Calculated properties

Formula, Space group, Method, Result
NaBr·2H2O, P2_1/c, r2SCAN and r2SCAN+rVV10, largest ω_LO among the polar modes 3687 cm⁻¹
Hf2TiSe4Te2, P3m1, r2SCAN+D3(BJ), lowest ω_opt(Γ) (< 0 if imaginary) 17.53 cm⁻¹
La2ScHfAs4, P2/m, DFT (r2SCAN), unsigned quadrupole coupling constant (QCC) of Hf 230 MHz; highest zero-field quadrupole resonance frequency of the Hf nuclei 46.0 MHz
Rb2LiGaF6, R-3m, DFT (r2SCAN), largest ω_LO among the polar modes 554 cm⁻¹